Simulation summary

PBEsol+D3 predicts that CaOCl (C2/m) has a lowest optical phonon at the zone centre (negative if imaginary) of 101.6 cm⁻¹.
PBEsol predicts that CoIrGe2 (Pmn21) (ε_[010] = +1%, uniaxial) has a lowest optical phonon at the zone centre (negative if imaginary) of 80.53 cm⁻¹.
r²SCAN+U predicts that Ba3Ta2MoO9 (P-3m1) (at 300 K) has a cubic forces at classical thermal displacements percent of harmonic of 15, a four phonon percent of heat carrying phonons scattering of 5 and a tunnelling percent of conductivity of 4.
r2SCAN gives Li7TaO6 (R3) a band edge's slope at 300 K (valence edge at a fixed lattice) of 0.42 meV/K, a band edge's zero point shift (valence edge at a fixed lattice) of 357 meV and a band edge's shift at 300 K (valence edge at a fixed lattice) of 421 meV.